Computed values

| Compound | Space group | Case | Functional | Result |
|---|---|---|---|---|
| HfVSe₄ | P3̄m1 | superlattice with 2/2 periodicity | MGGAC | DOS near E_F (about ±0.4 eV) 0.343 states/eV per atom; spin polarization near the Fermi level 72.15 %; largest atomic spin magnetic moment 1.515 Bohr magnetons |
| LiY | Cmmm | - | HSE06 | DOS near E_F (about ±0.4 eV) 0.920 states/eV per atom |
| 3R-niobium disulfide | - | - | HSE06+D3(BJ) | DOS near E_F (about ±0.4 eV) 0.597 states/eV per atom |
| B8 aluminum arsenide | - | Cd replacing Al (Cd_{Al}), 1 in every 24 substituted | HSE06 | DOS near E_F (about ±0.4 eV) 0.207 states/eV per atom |
| La₂AgZn₄Ge₃ | P4̄m2 | neutral vacancy on the Zn sublattice (V_{Zn}) (site 3 of 3), 30-atom simulation cell | HSE06 | DOS near E_F (about ±0.4 eV) 0.287 states/eV per atom |
| BaMoW2Se3 | P21/m | - | OFR2 | DOS near E_F (about ±0.4 eV) 0.414 states/eV per atom |
| hexagonal niobium diboride | - | - | sX-LDA | DOS near E_F (about ±0.4 eV) 0.308 states/eV per atom |
| C15 ZrV2 | Fd-3m | - | HSE06 | DOS near E_F (about ±0.4 eV) 1.525 states/eV per atom; C11 131.8 GPa; C12 161.9 GPa; C44 -36.28 GPa |
| Cr3S4 | R-3 | at 2 GPa | PBEsol | DOS near E_F (about ±0.4 eV) 0.614 states/eV per atom |
| Y2Ir3Si5 | C2/c | Zn substituting for Si (site 3 of 3), 1 in 20 | PBEsol | DOS near E_F (about ±0.4 eV) 0.325 states/eV per atom |
| PtNb₂Te₆ | C2/m | - | r²SCAN+rVV10 | DOS near E_F (about ±0.4 eV) 0.288 states/eV per atom; VRH shear modulus G 16.82 GPa; Hill Young's modulus E_H 43.14 GPa; VRH Poisson's ratio 0.283 |
| SnIr₃O₈ | Immm | - | PBEsol | DOS near E_F (about ±0.4 eV) 0.449 states/eV per atom |